Computed values

Formula, Space group, Functional, Result
Cl6 Ge1 Mg1 Pb1, "P-31c, trigonal", r2SCAN+rVV10, energy above the convex hull 54 meV/atom; cohesive energy 3.37 eV per atom; density ρ 3.65 g/cc; formation energy per atom including spin-orbit coupling -1.462 eV per atom
Sr2YF8, P-1, r2SCAN, energy above the convex hull 79 meV/atom; cohesive energy 5.23 eV per atom; density ρ 4.57 g/cc
Cd1 Cl3 H1, "P2_1/m, monoclinic", r2SCAN+rVV10, energy above the convex hull 15 meV/atom; cohesive energy 2.62 eV per atom; density ρ 3.34 g/cc
Ce3 La1 Na4 S8, "R-3m, rhombohedral", r2SCAN, energy above the convex hull 0.0 meV/atom; cohesive energy 4.84 eV per atom; density ρ 3.76 g/cc
Br6 Ca1 Pu1 Tl1, "P-31c, trigonal", r2SCAN+rVV10, energy above the convex hull 45 meV/atom; cohesive energy 3.72 eV per atom; density ρ 4.89 g/cc; formation energy per atom including spin-orbit coupling -1.780 eV per atom
Cl5 Li1 Pu1 Tl1, "C2/c, monoclinic", r2SCAN+rVV10, energy above the convex hull 76 meV/atom; cohesive energy 3.82 eV per atom; density ρ 4.48 g/cc; formation energy per atom including spin-orbit coupling -1.999 eV per atom
Bi2 O8 Pd3, "C2/m, monoclinic", r2SCAN, energy above the convex hull 110 meV/atom; cohesive energy 3.79 eV per atom; density ρ 8.01 g/cc; formation energy per atom including spin-orbit coupling -0.676 eV per atom
BiTiWO6, C2, r2SCAN+U, energy above the convex hull 59 meV/atom; density ρ 7.63 g/cc